Computed values

Crystal & Space group & System & Method & Remark & Result \\
\hline
CdCuAg$_{4}$ & C2/m, No. 12 & - & DFT (LDA) & - & DOS near E$_{F}$ (about ±0.2 eV) 0.276 states/eV per atom \\
(100) Zn$_{3}$BeTe$_{4}$ surface & P$\bar{4}$3m, No. 215 & half a plane of Zn termination above 2 Te & r2SCAN+rVV10 & - & displacement of surface zinc atoms away from the middle of the slab -1.31 Å \\
Ba$_{2}$La$_{2}$CoTe$_{2}$O$_{12}$ & R$\bar{3}$, No. 148 & - & r2SCAN+U & - & m* of holes parallel to the (001) plane 5.6 m0 \\
IrSbS & Pbca, No. 61 & Cl substituting for S, growth conditions giving the lowest defect formation energy & r2SCAN with HSE06 band edges & further charges may be stable & formation energy with the Fermi level at midgap 1.14 eV \\
InBi2Se4 & R-3m & sheet, 1 layer & r2SCAN+D3(BJ) & - & cleavage energy 0.3 J m-2 \\
La3AuN3 & P4/mmm & +2.25% uniaxial strain along [100] & hybrid DFT (HSE06) & - & calculated E$_{gap}$ 0.0 eV \\
Fe$_{9}$ZnCd$_{2}$ & Cmmm, No. 65 & - & DFT (PBEsol) & doubtful & ρ 9.144 g/cm^3; mean nearest-neighbour distance 2.431 Å; cell length a 3.603 Å; cell length b 10.83 Å; c lattice constant 7.382 Å; average distance from Zn to its 12 nearest neighbors 2.663 Å \\
La$_{2}$MgSn & Fm$\bar{3}$m, No. 225 & - & DFT (r2SCAN) & - & interband part of Im ε(ω) at a photon energy of 0.5 eV 25; interband part of Im ε(ω) at a photon energy of 0.75 eV 42; interband part of Im ε(ω) at a photon energy of 1 eV 33; interband part of Im ε(ω) at a photon energy of 1.25 eV 31; interband part of Im ε(ω) at a photon energy of 1.5 eV 20; interband part of Im ε(ω) at a photon energy of 2 eV 19 \\
TiCu$_{4}$Al$_{3}$ & P4/mmm, No. 123 & - & DFT (r2SCAN) & - & volume per atom 13 Å3/atom \\
FeUSe$_{3}$ & Cmcm, No. 63 & - & DFT (r2SCAN) & - & separation of the two highest valence bands in the VBM spin channel 0.00 eV \\
Ca$_{2}$CuGeSi$_{2}$ & Fmmm, No. 69 & - & DFT (r2SCAN) & - & CIELAB lightness L* 72; CIELAB red-green coordinate a* -1; color parameter b* -4; chroma C* 4 \\
Fe$_{2}$CoAl & Pmmm, No. 47 & - & DFT (r2SCAN) & - & formation enthalpy -0.2 eV per atom \\
skippenite (Bi$_{2}$TeSe$_{2}$) & R$\bar{3}$m, No. 166 & H at an interstitial site, growth conditions giving the lowest defect formation energy & r2SCAN+rVV10 with HSE06 band edges & - & E$_{form}$ at the VBM (q = +1) 0.55 eV; E$_{form}$ at the VBM (q = -1) 2.45 eV \\
LiYOTe & P4/nmm & - & DFT (r2SCAN) & - & hull distance 45 meV atom⁻¹; crystal binding energy relative to isolated atoms 5.14 eV per atom; ρ 5.12 g/cm^3; formation energy with SOC -2.433 eV per atom \\
Ba2ThBe2As4 & C2/m & - & r2SCAN+rVV10 & - & m$_{e}$* along b 0.20 m0; m$_{e}$* at 8° from c 0.32 m0; electron effective mass at 8° from the normal to the bc plane 1.2 m0 \\
Mg2NiZn & Fm-3m & - & hybrid DFT (HSE06) & - & formation enthalpy -0.1 eV per atom \\